Crystal	Symmetry	Theory	Result
MgZnSnHgTe$_4$	C2	PET-OMAD-S (machine-learned potential)	volume of the unit cell 560.0 Å³; number of atoms in the cell 16
Rb$_2$MgCrCl$_6$	Cmmm	r2SCAN+rVV10	volume of the conventional unit cell 492.6 Å³; number of formula units Z 2; volume per atom 24.63 Å³